{"formula": "K6Au2HgO", "sg": "C2/m, #12", "xc": "r2SCAN", "energy above the convex hull [meV atom⁻¹]": 36, "E_coh [eV atom⁻¹]": 2.04, "density of states at the Fermi level [per eV per atom]": 0.31, "unrenormalised electronic heat capacity coefficient [mJ/(mol K²)]": 7.3, "density ρ [g/cm3]": 4.13, "E_form (SOC) [eV atom⁻¹]": -0.506}
{"formula": "CuMnAsS4", "sg": "Imma", "xc": "r2SCAN", "vibrational entropy S_vib at T = 50 K [J/(mol K)]": 17.5, "vibrational entropy S_vib at T = 100 K [J/(mol K)]": 63.0, "vibrational entropy S_vib at T = 200 K [J/(mol K)]": 147.7, "vibrational entropy S_vib at T = 298 K [J/(mol K)]": 209.3, "vibrational entropy S_vib at T = 600 K [J/(mol K)]": 325.5, "vibrational entropy S_vib at T = 1000 K [J/(mol K)]": 413.7}
{"formula": "Y6FeBi2", "sg": "P-62m, #189", "xc": "r²SCAN+rVV10", "energy above the convex hull [meV atom⁻¹]": 15, "E_coh [eV atom⁻¹]": 4.53, "density of states at the Fermi level [per eV per atom]": 0.63, "unrenormalised electronic heat capacity coefficient [mJ/(mol K²)]": 13.32, "density ρ [g/cm3]": 6.61, "E_form (SOC) [eV atom⁻¹]": -0.501}
{"formula": "ZrIrP", "sg": "F-43m, #216", "xc": "PET-OMAD-S (machine-learned potential)", "lowest zone-center optical phonon frequency (negative if imaginary) [cm^-1]": 186.7, "mean linear expansion coefficient α at 300 K [ppm/K]": 6.208, "average Grüneisen parameter at 300 K": 1.689, "C_p(300 K) [J/(mol K)]": 69.78, "standard entropy at 298.15 K [J/(mol K)]": 93.63}
{"formula": "Zr2NbCN2(0 0 1)", "sg": "I4/mmm, #139", "case": "13.7 Å thick layer", "xc": "PBEsol+DMFT", "Sommerfeld constant [mJ/(mol K²)]": 3.990}
{"formula": "Ta3FeCo7Sn", "sg": "R3m", "xc": "PBEsol+DMFT", "Sommerfeld constant [mJ/(mol K²)]": 60.40}
{"formula": "SnTa3S8", "sg": "P6_3mc, #186", "xc": "r2SCAN", "energy above the convex hull [meV atom⁻¹]": 59, "E_coh [eV atom⁻¹]": 5.19, "density of states at the Fermi level [per eV per atom]": 0.35, "unrenormalised electronic heat capacity coefficient [mJ/(mol K²)]": 9.8, "density ρ [g/cm3]": 5.65, "E_form (SOC) [eV atom⁻¹]": -0.958}
{"formula": "ZrVS2Se2", "sg": "P2/m, #10", "case": "freestanding sheet, N = 2 layers", "xc": "PBEsol+DMFT", "Sommerfeld constant [mJ/(mol K²)]": 27.078}
{"formula": "PtCu6", "sg": "R-3m, #166", "xc": "r2SCAN", "energy above the convex hull [meV atom⁻¹]": 52, "E_coh [eV atom⁻¹]": 4.20, "density of states at the Fermi level [per eV per atom]": 0.29, "unrenormalised electronic heat capacity coefficient [mJ/(mol K²)]": 4.83, "density ρ [g/cm3]": 11.29, "E_form (SOC) [eV atom⁻¹]": -0.040}
{"formula": "K3U3VSe8", "sg": "R-3m, #166", "xc": "r²SCAN+rVV10", "energy above the convex hull [meV atom⁻¹]": 24, "E_coh [eV atom⁻¹]": 4.67, "density of states at the Fermi level [per eV per atom]": 0.24, "unrenormalised electronic heat capacity coefficient [mJ/(mol K²)]": 8.5, "density ρ [g/cm3]": 5.59, "E_form (SOC) [eV atom⁻¹]": -1.511}
{"formula": "La6BiAs3P2", "sg": "C2/m, #12", "xc": "r²SCAN+rVV10", "energy above the convex hull [meV atom⁻¹]": 34, "E_coh [eV atom⁻¹]": 5.39, "density of states at the Fermi level [per eV per atom]": 0.05, "unrenormalised electronic heat capacity coefficient [mJ/(mol K²)]": 1.4, "density ρ [g/cm3]": 6.14, "E_form (SOC) [eV atom⁻¹]": -1.711}
{"formula": "BaRh2B2N", "sg": "I4/mmm, #139", "xc": "r2SCAN", "energy above the convex hull [meV atom⁻¹]": 32, "E_coh [eV atom⁻¹]": 5.77, "density of states at the Fermi level [per eV per atom]": 0.20, "unrenormalised electronic heat capacity coefficient [mJ/(mol K²)]": 2.82, "density ρ [g/cm3]": 7.89}
{"formula": "Mg4Co3PtSb4", "sg": "P-43m, #215", "xc": "PBEsol+DMFT", "Sommerfeld constant [mJ/(mol K²)]": 36.35}
{"formula": "VWO5", "sg": "C2/c, #15", "xc": "PBEsol+DMFT", "Sommerfeld constant [mJ/(mol K²)]": 13.300}
{"formula": "Fe9Al2Si", "sg": "P-3m1, #164", "xc": "PBEsol+DMFT", "Sommerfeld constant [mJ/(mol K²)]": 340.1}
{"formula": "Mn2PdTe4", "sg": "C2/m, #12", "xc": "r2SCAN", "energy above the convex hull [meV atom⁻¹]": 71, "E_coh [eV atom⁻¹]": 3.22, "density of states at the Fermi level [per eV per atom]": 0.42, "unrenormalised electronic heat capacity coefficient [mJ/(mol K²)]": 7.00, "density ρ [g/cm3]": 7.01, "E_form (SOC) [eV atom⁻¹]": -0.414}
{"formula": "Y8RuAu2", "sg": "C2/m, #12", "xc": "r2SCAN", "energy above the convex hull [meV atom⁻¹]": 43, "E_coh [eV atom⁻¹]": 4.64, "density of states at the Fermi level [per eV per atom]": 0.64, "unrenormalised electronic heat capacity coefficient [mJ/(mol K²)]": 16.6, "density ρ [g/cm3]": 6.84, "E_form (SOC) [eV atom⁻¹]": -0.468}
{"formula": "Sc8PdCu2", "sg": "C2/m, #12", "xc": "r2SCAN", "energy above the convex hull [meV atom⁻¹]": 25, "E_coh [eV atom⁻¹]": 4.28, "density of states at the Fermi level [per eV per atom]": 0.60, "unrenormalised electronic heat capacity coefficient [mJ/(mol K²)]": 15.5, "density ρ [g/cm3]": 4.35}
{"formula": "Ba8P5Se", "sg": "I-4", "xc": "r²SCAN+rVV10", "energy above the convex hull [meV atom⁻¹]": 11, "E_coh [eV atom⁻¹]": 4.15, "density of states at the Fermi level [per eV per atom]": 0.78, "unrenormalised electronic heat capacity coefficient [mJ/(mol K²)]": 25.9, "density ρ [g/cm3]": 4.78}
{"formula": "Ti2NiIr", "sg": "Fm-3m", "xc": "r2SCAN", "energy above the convex hull [meV atom⁻¹]": 37, "E_coh [eV atom⁻¹]": 5.96, "density of states at the Fermi level [per eV per atom]": 0.87, "unrenormalised electronic heat capacity coefficient [mJ/(mol K²)]": 8.16, "density ρ [g/cm3]": 10.15, "E_form (SOC) [eV atom⁻¹]": -0.675}
{"formula": "SrRhPtSn2", "sg": "P4/nmm, #129", "xc": "r2SCAN", "energy above the convex hull [meV atom⁻¹]": 0.0, "E_coh [eV atom⁻¹]": 4.68, "density of states at the Fermi level [per eV per atom]": 0.40, "unrenormalised electronic heat capacity coefficient [mJ/(mol K²)]": 4.65, "density ρ [g/cm3]": 9.16, "E_form (SOC) [eV atom⁻¹]": -0.781}
{"formula": "Pt4Cu3Zn", "sg": "I4/mmm, #139", "xc": "r2SCAN", "energy above the convex hull [meV atom⁻¹]": 8, "E_coh [eV atom⁻¹]": 4.78, "density of states at the Fermi level [per eV per atom]": 0.38, "unrenormalised electronic heat capacity coefficient [mJ/(mol K²)]": 7.20, "density ρ [g/cm3]": 15.79, "E_form (SOC) [eV atom⁻¹]": -0.272}
{"formula": "Rb6VP4", "sg": "P6_3mc, #186", "xc": "r²SCAN+rVV10", "energy above the convex hull [meV atom⁻¹]": 8, "E_coh [eV atom⁻¹]": 2.68, "density of states at the Fermi level [per eV per atom]": 0.92, "unrenormalised electronic heat capacity coefficient [mJ/(mol K²)]": 23.8, "density ρ [g/cm3]": 3.02}
{"formula": "CaRhFeAsP", "sg": "Imm2, #44", "case": "shear strain of +2.25% between the [010] and [001] directions", "xc": "PBEsol+DMFT", "Sommerfeld constant [mJ/(mol K²)]": 8.140}